At the r2SCAN level, Cu12Sn3Sb in Pmm2 shows a volume of the unit cell of 226.8 Å³ and a number of atoms in the cell of 16. At the r2SCAN level, CaGaGeH in No. 156 shows a volume of the unit cell of 70.34 Å³ and a number of atoms in the cell of 4. According to r2SCAN, Fr2HgO2 (francium mercury oxide) in No. 166 has a volume of the unit cell (hexagonal axes) of 550.3 Å³ and a number of formula units Z of 3. At the MACE-MPA-0 (machine-learned potential) level, HfVCoSi2 (hafnium vanadium cobalt silicide) in No. 119 shows a volume of the unit cell of 153.9 Å³ and a number of atoms in the cell of 10. At the r2SCAN level, Al2SiTe in No. 122 shows a volume of the unit cell (16 atoms) of 422.1 Å³. According to r2SCAN+U, Ca2NiNbO6 in P21/m has a volume of the unit cell (20 atoms) of 228.8 Å³. At the PET-OMat-S (machine-learned potential) level, ScPt2Ag in P4/mmm shows a volume of the unit cell (Z = 1) of 66.70 Å³. At the r2SCAN+rVV10 level, Mg2ZnTe3 (magnesium zinc telluride) in No. 58 shows a volume of the unit cell of 767.0 Å³ and a number of formula units Z of 4. At the r2SCAN+rVV10 level, Sc4GeS2 in No. 63 shows a volume of the unit cell (28 atoms) of 539.0 Å³ and a volume per atom of 19.25 Å³. At the optB86b-vdW level, tetragonal YOCl shows a volume of the unit cell (6 atoms) of 100.3 Å³ and a volume per atom of 16.71 Å³. At the WC level, wurtzite CdO in No. 186 shows a volume of the unit cell (Z = 2) of 64.21 Å³. At the optB86b-vdW level, the Ac-Bi compound Ac3Bi2 in No. 166 shows a volume of the unit cell (hexagonal axes) of 648.9 Å³ and a number of atoms in the cell of 15. According to r2SCAN, Bi2SnTe2 (bismuth tin telluride) in No. 139 has a volume of the unit cell (20 atoms) of 667.4 Å³. At the r2SCAN level, Al3Rh3Ni2PdZn3 in No. 44 shows a volume of the unit cell (24 atoms) of 309.3 Å³. According to MS2, CoP (cobalt phosphide) in No. 62 has a volume of the unit cell of 90.48 Å³ and a number of formula units Z of 4. At the PET-OMAD-S (machine-learned potential) level, the Cs-Ca-Cd-Bi compound Cs2CaCdBi2 in No. 115 shows a volume of the unit cell of 238.1 Å³ and a number of atoms in the cell of 6. According to BLYP, karrooite (MgTi2O5) has a volume of the unit cell of 380.8 Å³ and a number of formula units Z of 4. At the PBE level, Cu3AuBr4 in I4/mmm shows a volume of the unit cell of 339.8 Å³ and a number of formula units Z of 2. According to LDA, AlGaTeSe4 in No. 82 has a volume of the unit cell (14 atoms) of 337.5 Å³ and a volume per atom of 24.11 Å³. According to PBEsol, Hf3V3GeSi2 in P-62m has a volume of the unit cell (Z = 1) of 142.2 Å³. At the r2SCAN+rVV10 level, KLiBi2S4 (potassium lithium bismuth sulfide) in No. 166 shows a volume of the unit cell (hexagonal axes) of 574.6 Å³, a number of atoms in the cell of 24 and a volume per atom of 23.94 Å³. According to r2SCAN, K2Pd3Ge in R-3m has a volume of the unit cell (hexagonal axes) of 356.0 Å³ and a number of formula units Z of 3. At the r2SCAN level, ZnInGe (zinc indium germanide) in No. 2 (remark: doubtful: it relaxed to a cell whose proportions differ from the given one's by over 8%) shows a volume of the unit cell (Z = 2) of 120.5 Å³. According to r2SCAN, the Yb-Au compound YbAu2 in No. 139 has a volume of the unit cell (Z = 2) of 124.9 Å³ and a volume per atom of 20.82 Å³.